compound, symmetry, method, result
CoFe6, #139, PBEsol, unit-cell volume 153.2 Å³; number of atoms in the cell 14
Fe4IrPd3, P4/mmm, PET-OMat-S (machine-learned potential), unit-cell volume 109.1 Å³; number of atoms in the cell 8
Co3Y3Ge, #63, MACE-MPA-0 (machine-learned potential), unit-cell volume (Z = 4) 526.6 Å³; volume per atom 18.81 Å³
RhSrO3, #74, r2SCAN, unit-cell volume (Z = 4) 242.6 Å³; volume per atom 12.13 Å³
AgZr2Y2, #139, PBEsol, unit-cell volume (Z = 2) 239.3 Å³
AuLaO2, R-3m, optPBE-vdW, unit-cell volume (hexagonal axes) 237.7 Å³; number of atoms in the cell 12; volume per atom 19.81 Å³
Al2S3, Imm2, PET-OMAD-S (machine-learned potential), unit-cell volume (Z = 2) 212.9 Å³
Co5Li3O10, #12, r2SCAN, unit-cell volume 320.4 Å³; number of formula units Z 2
Ag2CuPSe4, I-4, r2SCANh, unit-cell volume (Z = 2) 373.0 Å³
Au2ZnGeS4, #81, r2SCAN, unit-cell volume (Z = 1) 232.2 Å³
Li4CsCl5, #63, PBE, unit-cell volume 953.2 Å³; number of formula units Z 4; volume per atom 23.83 Å³
InAgY2, #123, r2SCAN, unit-cell volume (Z = 1) 101.0 Å³
3R-NbSe2, R3m, PBE, "unit-cell volume (hexagonal axes, 9 atoms) 218.5 Å³"
Ag3AuHf2, #99, r2SCAN+rVV10, unit-cell volume 108.7 Å³; number of atoms in the cell 6; volume per atom 18.12 Å³
Al2GaIn2Sb5, #8, PBEsol, unit-cell volume 618.5 Å³; number of atoms in the cell 20; volume per atom 30.92 Å³
AuCu3, I4/mmm, AM05, unit-cell volume (Z = 2) 102.4 Å³
MnLaC2, #9, r2SCAN, unit-cell volume (Z = 4) 231.8 Å³; volume per atom 14.49 Å³
CuGeBi, #156, PBEsol, unit-cell volume 62.51 Å³; number of formula units Z 1; volume per atom 20.84 Å³
AlGe2Sb, #122, PBEsol, unit-cell volume (16 atoms) 420.3 Å³; volume per atom 26.27 Å³
ZnAuBa, #194, r2SCAN, unit-cell volume (Z = 2) 167.2 Å³
TiHfSrBaO6, #216, PBE, unit-cell volume 540.3 Å³; number of formula units Z 4
Hf3GeO8, P-43m, PET-OMAD-S+D3(BJ) (machine-learned potential), unit-cell volume (12 atoms) 124.2 Å³
Hf4CN3, Pm-3m, r2SCAN, unit-cell volume 94.40 Å³; number of atoms in the cell 8
TaCuS3, #62, r2SCAN+D4, unit-cell volume (20 atoms) 410.0 Å³
Al12EuO19, #186, r2SCAN, unit-cell volume (64 atoms) 590.7 Å³
Au5Rb4, #12, r2SCAN, unit-cell volume 597.4 Å³; number of formula units Z 2
BaTa2O6 (barium metatantalate), #55, SOGGA, unit-cell volume (Z = 2) 245.5 Å³
FeCa3N3, #63, PET-OMat-S (machine-learned potential), unit-cell volume 431.1 Å³; number of formula units Z 4
Zr2Be2Cd, Cmmm, r2SCAN, unit-cell volume (Z = 2) 168.0 Å³
PtRh2ScB, #123, SCAN, unit-cell volume (Z = 1) 69.32 Å³
TiC, P3m1, GFN1-xTB (tight binding), unit-cell volume (6 atoms) 66.87 Å³
CH4N2O, #14, HSE06+D3, unit-cell volume 285.3 Å³; number of formula units Z 4